K2Ni2(SO4)3 in #198 was studied in r2SCAN+U, where its Curie-Weiss temperature θCW equals -12 K.
Within r2SCAN meta-GGA, Ti4Fe3Pt in P4/mmm is found to have a mean net atomic charge of Ti from Bader analysis of 1.31 e, a mean net atomic charge of Fe from Bader analysis of -1.03 e and a mean net atomic charge of Pt from Bader analysis of -2.13 e.
Within r2SCAN meta-GGA, SiGe(110) with a Ti3Ir overlayer is found to have an interface energy E_int of -0.03 J/m^2.
Within r2SCAN meta-GGA, Y2PdZn in #123 is found to have a maximum ρλ over the transport axes of 14.2 ×10⁻¹⁶ Ω m².
Interstitial Cd in MgCdTe2 in R3m (in the growth that favours it most) was studied in r2SCAN+rVV10 with HSE06 band edges (remark: further charges may be stable), where its formation energy with the Fermi level at midgap equals 1.31 eV.
silicon(IV) selenide (SiSe2) in #72 was studied in HSE06 hybrid DFT, where its calculated lowest direct bandgap equals 3.05 eV.
Within r2SCAN meta-GGA, NbFeRuGa in #216 is found to have a Ga 4s electron count per atom (filled states) of 1.1, a gallium 4s band centre (filled states only, valence band top at zero) of -7.91 eV, a Ga 4p electron count per atom (filled states) of 2.4 and a gallium 4p band centre (filled states only, valence band top at zero) of -3.96 eV.
Within r2SCAN meta-GGA, strontium magnesium tungstate (Sr2MgWO6) in #12 is found to have a hole effective mass along [010] of 1.6 mₑ, an effective hole mass along the crystallographic c axis of 1.7 mₑ and a mh* normal to the bc plane of 6.8 mₑ.
Within r2SCAN+rVV10, KCdAuS2 in #13 is found to have a K 3p electron count per atom (filled states) of 6.0, a potassium 3p band centre (filled states only, valence band top at zero) of -13.45 eV, a Cd 4d electron count per atom (filled states) of 10, a cadmium 4d band centre (filled states only, valence band top at zero) of -8.07 eV, an Au 5d electron count per atom (filled states) of 9.5 and a gold 5d band centre (filled states only, valence band top at zero) of -3.43 eV.
Within r2SCAN meta-GGA, amorphous Cu61Si39 (remark: a learned potential made the glass; some cells are partly ordered; this method failed its lab check) is found to have a total thermal conductivity at 100 K of 2.09 W m-1 K-1, a total thermal conductivity at 150 K of 3.04 W m-1 K-1, a total thermal conductivity at 200 K of 3.97 W m-1 K-1, a total thermal conductivity at 250 K of 4.87 W m-1 K-1, a total thermal conductivity at 400 K of 7.57 W m-1 K-1 and a total thermal conductivity at 500 K of 9.39 W m-1 K-1.
Within r2SCAN meta-GGA, Fe2Ni2Ga in #166 is found to have a zz component of the Ga electric-field-gradient tensor in its principal axis system of 0.76 ×10²¹ V/m², a gallium electric field gradient (EFG) asymmetry parameter of 0.01, a Ga quadrupolar coupling magnitude of 3.13 MHz and a Ga NQR frequency ν_NQR (highest line) of 1.56 MHz.
Within r2SCAN meta-GGA, Nb4C2SbAs in #187 is found to have a formation energy per atom of -0.62 eV per atom.
Within r2SCAN meta-GGA, PdTi4Se8 in #166 is found to have a G of 11.9 GPa, an elastic modulus (E) of 32.9 GPa, a Poisson's ratio ν of 0.39, a mass per unit volume of 5.35 g/cc, a hydrostatic bulk modulus of 46.0 GPa and a universal anisotropy factor AU of 76.
Ti2SnO6 in P-31m was studied in r2SCAN meta-GGA, where its V/N equals 10.8 Å3/atom.
Within r2SCAN meta-GGA, ordered Mg0.8Zn0.2O in #12 is found to have a pressure coefficient of the highest-frequency mode of 3.5 cm-1/GPa, a Gruneisen parameter of the highest phonon mode of 1.00, a lowest Grüneisen parameter among modes from 50 cm-1 upward of 0.9 and a modulus of volume elasticity of 171 GPa.
LNO327 (La3Ni2O7) in #139 was studied in HSE06 hybrid DFT, where its calculated bandgap equals 0.00 eV.